Simulation summary

Ba3PbTi4O12 (I4mm)
functional: DFT-PBE
volume of the unit cell (Z = 2): 546.9 Å³

Lu2AlSi2 (Immm)
functional: DFT-r2SCAN
volume of the unit cell (10 atoms): 188.7 Å³

Fe5Zn3 (Cmmm)
functional: DFT-r2SCAN
volume of the unit cell: 197.4 Å³
number of atoms in the cell: 16

SrBi2O6 (P-31m)
functional: r²SCAN+rVV10
volume of the unit cell: 142.6 Å³
number of atoms in the cell: 9

CON2S2 (C2/c)
functional: r²SCAN+rVV10
volume of the unit cell: 373.0 Å³
number of atoms in the cell: 24

B2 VRu (Pm-3m)
functional: DFT (LDA)
volume of the unit cell (2 atoms): 25.72 Å³

HfGaGe (Cmcm)
functional: DFT-r2SCAN
volume of the unit cell: 211.8 Å³
number of formula units Z: 4

HfTaCu (I4mm)
functional: DFT-r2SCAN
volume of the unit cell (6 atoms): 104.0 Å³

Ta5Ni2C5 (I4/mmm)
functional: DFT-r2SCAN
volume of the unit cell: 268.3 Å³
number of atoms in the cell: 24

HgInSb (C2/m)
functional: TM
volume of the unit cell: 308.1 Å³
number of formula units Z: 4

NbV2Pd3 (P4/mmm)
functional: MACE-MPA-0 (machine-learned potential)
volume of the unit cell: 89.46 Å³
number of formula units Z: 1

CoNiW2P4 (P-3m1)
functional: DFT-PBEsol
volume of the unit cell: 104.6 Å³
number of formula units Z: 1